Simulation summary

Calculations on Zr3Fe [No. 62] with GGA-PBEsol yield a cell volume of 309.8 Å³, a number of formula units Z of 4 and a volume per atom of 19.36 Å³.
Calculations on WRuB2 [No. 38] with r²SCAN yield a conventional cell volume of 80.32 Å³ and a number of formula units Z of 2.
Calculations on stannite-type CCdTS with SevenNet-l3i5 (machine-learned potential) yield a volume of the unit cell (Z = 2) of 348.4 Å³.
With HSE, we obtain for CoTe5 [P2/m] (remark: doubtful: it relaxed to a cell whose proportions differ from the given one's by over 8%) a unit cell volume of 183.0 Å³, a number of formula units Z of 1 and a volume per atom of 30.49 Å³.
Calculations on MoGa5 [No. 140] with r²SCAN yield a volume of the unit cell of 428.2 Å³ and a number of formula units Z of 4.
Calculations on AgLa2O3H [Immm] with SevenNet-l3i5 (machine-learned potential) yield a unit cell volume (14 atoms) of 207.6 Å³ and a volume per atom of 14.83 Å³.
With r²SCAN, we obtain for CoAlSi [No. 62] a volume of the conventional unit cell (Z = 4) of 159.5 Å³.
With MACE-MPA-0 (machine-learned potential), we obtain for AgCu4Al3 [No. 156] a conventional cell volume of 113.3 Å³ and a number of formula units Z of 1.
Calculations on CsRbSc6Hf4N12 [No. 10] with r²SCAN yield a cell volume V of 314.2 Å³ and a number of formula units Z of 1.
With PET-OMat-S (machine-learned potential), we obtain for B3 beryllium selenide a volume of the unit cell of 139.0 Å³ and a number of formula units Z of 4.
With r²SCAN+D4, we obtain for BaLaAuS2Se [Cmcm] a unit cell volume of 650.4 Å³ and a number of atoms in the cell of 24.
With r²SCAN, we obtain for La11Mg9Ag4 [Cmmm] a cell volume (Z = 2) of 1427 Å³.